Formula  Space group  Case  Functional  Remark  Result
LaRh<sub>2</sub>Pt<sub>3</sub>  Cmmm, #65  -  HSE  -  calculated band gap 0.00 eV
CoCuAl<sub>2</sub>  Imm2, #44  -  r²SCAN  -  lowest zone-center optical phonon frequency (negative if imaginary) 154.0 1/cm
Hf<sub>2</sub>WTiSi<sub>4</sub>  Pmm2, #25  -  MACE-MPA-0 (machine-learned potential)  doubtful: it relaxed to a cell whose proportions differ from the given one's by over 8%  lowest zone-center optical phonon frequency (negative if imaginary) 57.71 1/cm
CsEr<sub>6</sub>CI<sub>12</sub>  R-3, #148  temp. 600 K  r2SCAN+rVV10  -  cubic force at classical thermal amplitudes (% of harmonic) 29; 100 × τ<sub>4ph</sub>⁻¹/τ<sub>total</sub>⁻¹ for heat-carrying modes 19; percentage contribution of tunneling to thermal conductivity 33
NaNiRhCl<sub>6</sub>  P-31c, #163  -  r2SCAN+U  -  volume per atom 22.2 Å³/atom
K<sub>8</sub>H<sub>3</sub>Cl<sub>4</sub>F  R-3m, #166  -  r2SCAN+rVV10  -  energy above hull (E<sub>hull</sub>) 23 meV atom⁻¹; cohesive energy (E<sub>coh</sub>) 2.89 eV per atom; crystallographic density D<sub>x</sub> 1.93 g/cm³
C<sub>18</sub>H<sub>14</sub>BrN  P1, #1  -  r2SCAN+SOC  -  SOC-induced valence-band spin splitting 1 meV; magnitude of the conduction-band spin splitting 1 meV
Hf2VFe3  R-3m  (0001) surface, ending in Hf over V  r²SCAN  -  vacuum work function 3.93 eV
YPtAs  P6<sub>3</sub>/mmc, #194  -  r²SCAN  -  ΔV<sub>ZP</sub>/V<sub>static</sub> 0.31 % of volume; volume V at T = 300 K 20.40 Å³/atom; mass density at 300 K 9.74 g/cm³; static bulk modulus 113 GPa; incompressibility at 0 K 112 GPa; incompressibility at 300 K 109 GPa
ScPtSn  -  slab model of the (110) surface, ~9 Å thick  GGA-PBEsol  -  vacuum work function 3.89 eV
monoclinic zirconium(IV) oxide  P2<sub>1</sub>/c, #14  n-type carriers  r2SCAN+SOC  -  (S²σ/τ)_max at T = 300 K 9.5 ×10¹⁰ W/(m K² s); (S²σ/τ)_max at T = 600 K 24 ×10¹⁰ W/(m K² s); (S²σ/τ)_max at T = 900 K 39 ×10¹⁰ W/(m K² s)
molybdenite (moly disulfide)  P6<sub>3</sub>/mmc, #194  substitutional niobium on the molybdenum site neighboring substitutional phosphorus on the sulfur site  HSE  -  (-1/0) acceptor level below the conduction band 1.29 eV; (-2/-1) double acceptor level above the valence band 0.58 eV; (-2/-1) double acceptor level below the conduction band 0.86 eV
La2Rh2In  P4/mbm  -  r²SCAN  -  unscreened intraband plasma energy 2.83 eV; minimum unscreened ħω_p over polarizations 2.46 eV; energy of the lowest-lying plasmon 11.46 eV; Q<sub>LSP</sub> (−ε′/ε″) at 633 nm 0.14; α<sub>s</sub> (opaque sample) 40 %; T<sub>vis</sub> of a 10 nm film 23 %
KAuO<sub>2</sub> (potassium aurate(III))  Cmcm, #63  -1.5% isotropic strain within the (001) plane  r²SCAN  without LO-TO splitting  highest Γ-point phonon frequency 615 1/cm
(10-10)-oriented Zn<sub>2</sub>Ni<sub>3</sub>O<sub>8</sub> surface  P6<sub>3</sub>mc, #186  terminated by a half layer of O over O  r2SCAN+U  -  isotropic part of the surface stress tensor (positive for tension) 1.3 N/m
Sr<sub>5</sub>P<sub>2</sub>O<sub>2</sub>  P4<sub>2</sub>/mbc, #135  -  r2SCAN+rVV10  -  crystallographic density D<sub>x</sub> 4.08 g/cm³; decomposition energy (negative if stable) 29 meV atom⁻¹; cohesive energy (E<sub>coh</sub>) 4.56 eV per atom
LiMgPdAgSb<sub>2</sub>  Pmm2, #25  -  r2SCAN+rVV10  -  lowest plasma energy E<sub>p</sub> over electric-field directions 5.00 eV; median-to-maximum ratio of the plasma frequencies along the three principal axes 0.94; solar absorptance of a flat surface 36 %; luminous transmittance in daylight (10 nm film) 82 %; Q<sub>LSP</sub> (−ε′/ε″) at 633 nm 2.05; power reflection coefficient at 633 nm 71 %
Y<sub>3</sub>Ge<sub>5</sub> contact to AlAs (001)  -  -  r²SCAN  -  interfacial energy γ -0.16 J m-2
CaTi2Al20  Fd-3m  -  r²SCAN  -  shear modulus 58.4 GPa; elastic modulus (E) 144 GPa; Poisson's ratio (μ) 0.23; crystallographic density D<sub>x</sub> 2.88 g/cm³; inverse volume compressibility 90.3 GPa; universal elastic anisotropy index 0.34
Ti2NiPtAl2  P-6m2  -  r²SCAN  -  nearest-neighbour bond length d(Ni–Al) 2.49 Å; nearest-neighbour bond length d(Pt–Al) 2.49 Å; nearest-neighbour Ti–Ti distance 2.60 Å
Eu<sub>3</sub>GdV<sub>4</sub>O<sub>16</sub>  C222, #21  -  r²SCAN  -  hole mass along the b-axis 8.8 mₑ; hole effective mass along the a axis 11 mₑ; c-axis hole mass m<sub>h</sub>,c 22 mₑ
Cs2MgZn2Se4  C2/m  -  r2SCAN+rVV10  -  conduction-band density-of-states effective mass 0.23 mₑ; N<sub>c</sub> at 300 K 2.8e+18 cm^-3; spacing of the two lowest CBs 0.30 eV; m<sub>h</sub>* 1.1 mₑ; effective hole mass for density of states calculations 2.7 mₑ; N<sub>V</sub> (300 K) 1.1e+20 cm^-3
BaLaCu<sub>2</sub>Ge<sub>2</sub>  P-3m1, #164  -  r²SCAN  -  elastic stiffness constant C<sub>11</sub> 117 GPa; elastic stiffness constant C<sub>12</sub> 48.2 GPa; elastic stiffness constant C<sub>13</sub> 38.0 GPa; elastic stiffness constant C<sub>33</sub> 97.6 GPa; elastic stiffness constant C<sub>44</sub> 32.3 GPa; elastic stiffness constant C<sub>14</sub> 1.6 GPa
Ag4AuSe2  Cc  -  r²SCAN  -  Bader partial charge averaged over Ag sites 0.30 e; Bader partial charge averaged over Au sites -0.25 e; Bader partial charge averaged over Se sites -0.48 e